Simulation summary

Task: estimate the GGA-PBEsol result for wurtzite CdTe [P6₃mc].
Answer: elastic constant C33 71.53 GPa, elastic constant C44 11.80 GPa, ν (Hill average) 0.352, polycrystalline longitudinal elastic wave velocity v_l 3.219 km/s, transverse sound velocity v_t of the polycrystalline aggregate 1.540 km/s and Debye temperature derived from elastic moduli 158.8 K
In experiments on CdTe (F-43m), the Poisson's ratio is 0.4. In experiments on CdTe (cubic, F-43m), the Debye temperature is 162 K (300 K). In experiments on CdTe (zincblende, F-43m), the longitudinal speed of sound is 3.35 km/s and the transverse speed of sound is 1.7 km/s (300 K).